At the DFT-r2SCAN level, monoclinic Hf2O6Ti (P21/c) shows a density ρ of 8.38 g/cm^3 and a formation energy ΔEcp relative to the most competing phases of 18 meV per atom.
At the r2SCAN+rVV10 level, tetragonal CaCl6Pb2 (P42/mnm) shows a density ρ of 3.94 g/cm^3.
At the DFT-r2SCAN level, Ga7RuO7 (P21/c) (no spin) shows a density ρ of 6.99 g/cm^3, a cohesive energy per atom of 4.73 eV atom⁻¹ and a Fermi-level density of states of 0.094 per eV per atom.
At the DFT-r2SCAN level, tetragonal Ga3La2MnPt4 (P-4m2) shows a density ρ of 11.3 g/cm^3.
At the r2SCAN+rVV10 level, tetragonal As2CsRh4Zn2 (P4/mmm) shows a density ρ of 8.04 g/cm^3, a formation energy ΔEcp relative to the most competing phases of 80 meV per atom, a cohesive energy per atom of 4.24 eV atom⁻¹ and a Fermi-level density of states of 0.34 per eV per atom.
At the r2SCAN+rVV10 level, tetragonal BaF4Pt (I4/mcm) shows a density ρ of 6.54 g/cm^3, a formation energy ΔEcp relative to the most competing phases of 135 meV per atom and a cohesive energy per atom of 4.68 eV atom⁻¹.
According to DFT-r2SCAN, triclinic Hf15NbO32 (P1) has a density ρ of 11.45 g/cm^3, a formation energy ΔEcp relative to the most competing phases of 131 meV per atom and a cohesive energy per atom of 7.62 eV atom⁻¹.
At the DFT (LDA) level, Hf2CuGe4 (Cmcm) shows a density ρ of 10.53 g/cm^3, a formation energy ΔEcp relative to the most competing phases of -8 meV per atom and a Fermi-level density of states of 0.26 per eV per atom.
At the DFT-r2SCAN level, amorphous Fe0.62W0.05B0.33 alloy (remark: a learned potential made the glass) shows a density ρ of 8.01 g/cm^3.
According to DFT-r2SCAN, ScZn2Ge3 (R-3m) has a density ρ of 5.52 g/cm^3, a formation energy ΔEcp relative to the most competing phases of 122 meV per atom, a cohesive energy per atom of 3.30 eV atom⁻¹ and a Fermi-level density of states of 0.39 per eV per atom.
At the DFT-r2SCAN level, orthorhombic NbO3Sr (C2221) shows a density ρ of 5.54 g/cm^3, a formation energy ΔEcp relative to the most competing phases of 98 meV per atom and a cohesive energy per atom of 6.35 eV atom⁻¹.
According to DFT-r2SCAN, monoclinic CaO6TaV (Cm) has a density ρ of 5.218 g/cm^3, a mean nearest-neighbor separation of 1.860 Å, an a of 9.632 Å, a lattice constant b of 3.729 Å, a lattice constant c of 7.181 Å and a conventional unit cell angle β of 114.8 deg.
At the r2SCAN+rVV10 level, a-Al0.57B0.35Si0.08O1.54 (remark: a learned potential made the glass) shows a density ρ of 2.72 g/cm^3.
According to DFT-r2SCAN, orthorhombic Ca9In10O48Si12 (F222) has a density ρ of 4.68 g/cm^3, a formation energy ΔEcp relative to the most competing phases of 35 meV per atom and a cohesive energy per atom of 5.76 eV atom⁻¹.
According to DFT-r2SCAN, triclinic LaNbO6Pt (P-1) has a density ρ of 7.58 g/cm^3, a formation energy ΔEcp relative to the most competing phases of 43 meV per atom and a cohesive energy per atom of 6.12 eV atom⁻¹.
At the r2SCAN+rVV10 level, K2Na2TlHg2VS8 (P2) shows a density ρ of 4.31 g/cm^3, a formation energy ΔEcp relative to the most competing phases of 43 meV per atom and a cohesive energy per atom of 3.21 eV atom⁻¹.
According to DFT-r2SCAN, orthorhombic PtScSi2 (Pnma) (spin polarisation off) has a density ρ of 7.25 g/cm^3, a cohesive energy per atom of 5.66 eV atom⁻¹ and a Fermi-level density of states of 0.374 per eV per atom.
According to r2SCAN+rVV10, orthorhombic HfSbTe (Immm) has a density ρ of 9.45 g/cm^3, a formation energy ΔEcp relative to the most competing phases of -22 meV per atom, a cohesive energy per atom of 4.76 eV atom⁻¹ and a Fermi-level density of states of 0.15 per eV per atom.
At the DFT-r2SCAN level, ScCr2Zn (P4/mmm) shows a density ρ of 5.54 g/cm^3, a formation energy ΔEcp relative to the most competing phases of 217 meV per atom, a cohesive energy per atom of 3.10 eV atom⁻¹ and a Fermi-level density of states of 0.54 per eV per atom.
At the DFT-r2SCAN level, orthorhombic Al3BaCu2 (Cmcm) shows a density ρ of 5.02 g/cm^3, a formation energy ΔEcp relative to the most competing phases of -40 meV per atom, a cohesive energy per atom of 3.77 eV atom⁻¹ and a Fermi-level density of states of 0.21 per eV per atom.
At the r2SCAN+rVV10 level, amorphous silicon yttrium aluminum oxynitride (Y/(Si+Y+Al) = 0.26, Al/(Si+Y+Al) = 0.05, N/(N+O) = 0.4) (remark: a learned potential made the glass) shows a density ρ of 3.513 g/cm^3, a Young's modulus of 128.058 GPa, an average cation coordination number of 4.653, a mean bond length ⟨d⟩ of 1.937 Å and a per-atom formation energy of -2.403 eV atom⁻¹.
At the r2SCAN+U level, Ca2FeMoO6 (P21/c) shows a density ρ of 4.66 g/cm^3 and a formation energy ΔEcp relative to the most competing phases of 15 meV per atom.
At the DFT-r2SCAN level, tetragonal YNbO4 (I41/a) (remark: elastically unstable) shows a density ρ of 5.50 g/cm^3. As measured, YNbO4 (I41/a) has a density of 5.7 g/cm³ (fergusonite, tetragonal, natural mineral).
At the DFT-r2SCAN level, Hg2CdZnS4 (P2) shows a density ρ of 6.10 g/cm^3, a formation energy ΔEcp relative to the most competing phases of 25 meV per atom and a cohesive energy per atom of 2.45 eV atom⁻¹.
At the DFT-r2SCAN level, triclinic Cu4S5SeSi2 (P1) shows a density ρ of 4.25 g/cm^3, a formation energy ΔEcp relative to the most competing phases of 17 meV per atom and a cohesive energy per atom of 4.03 eV atom⁻¹.
At the DFT-r2SCAN level, orthorhombic AgInK (Cmcm) shows a density ρ of 4.85 g/cm^3, a formation energy ΔEcp relative to the most competing phases of 40 meV per atom, a cohesive energy per atom of 2.16 eV atom⁻¹ and a Fermi-level density of states of 0.31 per eV per atom.
According to r2SCAN+rVV10, a-Ge0.25Sb0.09Te0.05Se0.61 (remark: a learned potential made the glass) has a density ρ of 4.52 g/cm^3.
According to DFT-r2SCAN, tetragonal BiNi5Si (I4/mmm) has a density ρ of 9.97 g/cm^3, a formation energy ΔEcp relative to the most competing phases of 81 meV per atom, a cohesive energy per atom of 4.48 eV atom⁻¹ and a Fermi-level density of states of 0.53 per eV per atom.
According to r2SCAN+U, monoclinic BCoO5Ru (P21) has a density ρ of 5.44 g/cm^3, a formation energy ΔEcp relative to the most competing phases of 53 meV per atom and a Fermi-level density of states of 0.25 per eV per atom.
At the DFT-r2SCAN level, NdHfSbO6 (P312) shows a density ρ of 7.10 g/cm^3 and a formation energy ΔEcp relative to the most competing phases of 54 meV per atom.
At the DFT-r2SCAN level, tetragonal AgHf2Mo (P4/mmm) shows a density ρ of 12.30 g/cm^3, a mean nearest-neighbor separation of 2.873 Å, an a of 3.373 Å, a lattice constant c of 6.655 Å and an average nearest-neighbor distance at the 14-coordinate Ag site of 3.144 Å.
According to DFT-r2SCAN, CrNi3As2 (Ibam) has a density ρ of 8.033 g/cm^3, a mean nearest-neighbor separation of 2.367 Å, an a of 5.168 Å, a lattice constant b of 11.69 Å, a lattice constant c of 5.173 Å and a mean first-shell distance ⟨R⟩ for the Ni site of 2.507 Å.